Computed values

Zn3HgSe3Te in P3m1; PET-MAD-S 1.6 (machine-learned potential); unit cell volume 206.9 Å³; number of formula units Z 1
TaTiSiGe in Cm; revPBE; unit cell volume 130.8 Å³; number of formula units Z 2
BiPb2Sr in P4/mmm; r2SCAN meta-GGA; unit cell volume 127.3 Å³; number of atoms in the cell 4; volume per atom 31.83 Å³
IrRb2F6 in P-3m1; GGA-PBE; unit cell volume 159.5 Å³; number of atoms in the cell 9
ordered Ge0.5Si2Sn0.5C2 in P3m1; PET-OMat-S (machine-learned potential); unit cell volume (10 atoms) 133.5 Å³; volume per atom 13.35 Å³
AcLa3Sb2 in P-4m2; GGA-PBEsol; unit cell volume (Z = 1) 197.4 Å³
In3Hg2CdSb3S3 in Cm; r²SCAN+rVV10; unit cell volume (Z = 2) 727.0 Å³
Pb4C3Ge in P3m1; rVV10; unit cell volume 182.7 Å³; number of atoms in the cell 8; volume per atom 22.84 Å³
Al3LuO6 in R3; GGA-PBE; unit cell volume (hexagonal axes) 292.6 Å³; number of atoms in the cell 30
TiZrHf2N in P4/mmm; r2SCAN meta-GGA; unit cell volume (Z = 1) 86.30 Å³
Nb2TaN3 in R32; optB88-vdW; unit cell volume (hexagonal axes) 198.2 Å³; number of formula units Z 3
CdTi4C2P in P-6m2; GGA-PBEsol; unit cell volume 107.4 Å³; number of atoms in the cell 8
AuTi2C in R3m; PET-OMAD-S (machine-learned potential); unit cell volume (hexagonal axes, 12 atoms) 161.5 Å³
InAuY2 in Fm-3m; r2SCAN meta-GGA; unit cell volume 399.8 Å³; number of atoms in the cell 16
Ti4CO3 in Pm-3m; WC; unit cell volume 77.08 Å³; number of atoms in the cell 8
Nb2GaAl3 in R-3m; BEEF-vdW; unit cell volume (hexagonal axes) 285.2 Å³; number of atoms in the cell 18; volume per atom 15.84 Å³